Simulation summary

Q: What does DFT (r2SCAN) give for RbNa2AlH6 (space group R3m)?
A: The atomic volume is 12.9 Å³ per atom.